Simulation summary

* RhTi2 [I4/mmm], Mn dopant on a Ti site, sublattice concentration 1/18: HSEsol (remark: doubtful) net spin moment of the cell 2.789 μB
* D019 InNi3, Si dopant on a Ni site, sublattice concentration 1/18: r²SCAN+rVV10 (remark: doubtful) net spin moment of the cell 0.000 μB
* Al3GaIn3N7 [R3m], neutral In vacancy (site 2 of 3), 42-atom simulation cell: DFT-PBEsol (remark: doubtful: the moment doesn't fit the electron count, so bands are partly filled on this k-mesh) net spin moment of the cell 2.75 μB, largest spin moment on one atom 0.571 μB
* AuBa2InO4 [P4/mmm], Co dopant on an Au site, sublattice concentration 1/4: DFT-PBEsol net spin moment of the cell 2 μB, largest spin moment on one atom 1.697 μB
* K2CuP [Cmcm], Ni substituting for Cu, 1 in 8: r²SCAN+rVV10 net spin moment of the cell 1 μB, largest spin moment on one atom 0.760 μB
* InPd2SbTi2 [Fdd2], neutral Ti vacancy, 24-atom simulation cell: DFT-r2SCAN (remark: doubtful: the moment doesn't fit the electron count, so bands are partly filled on this k-mesh) net spin moment of the cell 3.456 μB, largest spin moment on one atom 0.549 μB
* I6LuSb [C2], Se dopant on an I site (site 3 of 3), sublattice concentration 1/24: vdW-DF-cx net spin moment of the cell 0.982 μB, largest spin moment on one atom 0.553 μB
* LiLa4Ti3O12 [P-1], neutral La-on-Ti antisite (site 2 of 3), 40-atom cell: r²SCAN-L (remark: doubtful) net spin moment of the cell 0.233 μB